First-principles data

With r²SCAN+rVV10, we obtain for Na4P2Se6 (P-1) a magnetic moment of 0.00 μB per formula unit.

Calculations on Sr6Ni2Ag (Immm) with r²SCAN yield a magnetic moment of 1.23 μB per formula unit.

With r²SCAN+rVV10, we obtain for BaSrCrO4 (P21/m) (remark: other calculations of this phase find no net moment) a magnetic moment of 2.00 μB per formula unit.

Calculations on nickel(III) phosphate (I41md) with GGA-PBEsol (remark: another spin order may be lower) yield a magnetic moment of 1.00 μB per formula unit.